DFT results

formula & symmetry & system & theory & Sommerfeld coefficient [mJ/(mol K²)] \\
\hline
(100)-oriented NiPd$_{2}$ surface & I4/mmm & slab thickness = 5.4 Å & PBEsol+DMFT & 24.324 \\
(001)-oriented Nb$_{4}$O$_{5}$ surface & P4$_{2}$/nmc & slab thickness = 7.2 Å & PBEsol+DMFT & 3.753 \\